formula  space group  functional  principal EFG component Vzz at the Ba site [×10²¹ V/m²]  EFG asymmetry parameter η at the Ba site  abs(CQ) for Ba [MHz]  highest nuclear quadrupole resonance frequency of barium [MHz]  EFG asymmetry parameter η at the Rh site
BaRhPtSn2  P4/nmm  r²SCAN  1.37  0.00  7.81  3.91  0.00